Computed values

We ran DFT (PBEsol) on wurtzite boron nitride and found that its unit cell volume (Z = 2) is 23.54 Å³.